DFT (r2SCAN) gives orthorhombic Ir2FeLa2 in No. 71 a nearest-neighbour Fe–Ir distance of 2.54 Å and a nearest-neighbour La–Ir distance of 3.07 Å.

DFT (r2SCAN) predicts that tetragonal GaRu5V2B2 in No. 127 has a nearest-neighbour Ru–B distance of 2.12 Å, a nearest-neighbour Ru–Ga distance of 2.52 Å and a nearest-neighbour V–B distance of 2.55 Å.

DFT (r2SCAN) predicts that orthorhombic SnSr6Si2 in No. 71 has a shortest Si–Si distance of 2.48 Å, a nearest-neighbour Sr–Si distance of 3.15 Å and a nearest-neighbour Sr–Sn distance of 3.49 Å.

DFT (r2SCAN) gives monoclinic KB5O9H2 in No. 14 a nearest-neighbour H–O distance of 0.97 Å, a nearest-neighbour B–O distance of 1.34 Å and a nearest-neighbour K–O distance of 2.67 Å.

DFT (r2SCAN) gives orthorhombic Ga2CuNi5 in No. 55 a nearest-neighbour Ni–Ga distance of 2.47 Å, a nearest-neighbour Ni–Cu distance of 2.49 Å and a shortest Ni–Ni distance of 2.50 Å.

DFT (r2SCAN) predicts that hexagonal WV4S8 in No. 194 has a nearest-neighbour V–S distance of 2.32 Å and a nearest-neighbour W–S distance of 2.41 Å.

r²SCAN+rVV10 gives N2O in Pnma a shortest N–N distance of 1.13 Å and a nearest-neighbour N–O distance of 1.18 Å.

DFT (r2SCAN) gives V2Mn2Co2GeSi in P-4m2 a nearest-neighbour Co–Si distance of 2.44 Å, a nearest-neighbour V–Co distance of 2.44 Å, a nearest-neighbour V–Mn distance of 2.45 Å and a nearest-neighbour Mn–Ge distance of 2.47 Å.